First-principles data

| Formula | Symmetry | Method | Result |
|---|---|---|---|
| Ca4Co | Pm-3m, #221 | PET-OMat-S (machine-learned potential) | cell volume (Z = 1) 169.3 Å³ |
| C15 ZrFe2 | Fd-3m | PBEsol | cell volume (Z = 8) 331.1 Å³; volume per atom 13.80 Å³ |
| Ga2InAsSb2 | I-4m2, #119 | RPBE | cell volume 299.0 Å³; number of formula units Z 2 |
| Hg2ZnS3 | Cmc21, #36 | r2SCAN+rVV10 | cell volume (24 atoms) 558.2 Å³; volume per atom 23.26 Å³ |
| TiO2 (titanium dioxide) | P42/nmc, #137 | PBE | cell volume (6 atoms) 61.15 Å³ |
| C3H7NO2S (cysteine) | P21/c, #14 | r2SCAN+rVV10 | cell volume 536.5 Å³; number of atoms in the cell 56 |
| ordered ZrBr2.5Cl1.5 | P1, #1 | LDA | cell volume (10 atoms) 281.8 Å³ |
| TaCoNiTi | F-43m | PBEsol | cell volume 215.4 Å³; number of atoms in the cell 16; volume per atom 13.46 Å³ |
| AgInSe2 (silver indium selenide) | C2/m, #12 | HSE06 | cell volume 223.5 Å³; number of atoms in the cell 8; volume per atom 27.94 Å³ |
| zinc-blende boron antimonide | - | r²SCAN | cell volume 144.6 Å³; number of atoms in the cell 8 |
| CoCuO3 | C2/m, #12 | CHGNet 0.3.0 (machine-learned potential) | cell volume (20 atoms) 200.8 Å³ |
| W2Mo | Cmme, #67 | PET-MAD-S 1.6 (machine-learned potential) | cell volume (12 atoms) 190.9 Å³ |
| Sc6SbAs2S3 | C2/m | r²SCAN | cell volume 477.6 Å³; number of formula units Z 2 |
| CaEu2Zn8 | Immm, #71 | PBE+U | cell volume 487.5 Å³; number of formula units Z 2 |
| BaV6O11 | P63/mmc, #194 | AM05 | cell volume 370.4 Å³; number of atoms in the cell 36; volume per atom 10.29 Å³ |
| Ba2IrO4 | I4/mmm, #139 | SevenNet-l3i5 (machine-learned potential) | cell volume 223.5 Å³; number of atoms in the cell 14 |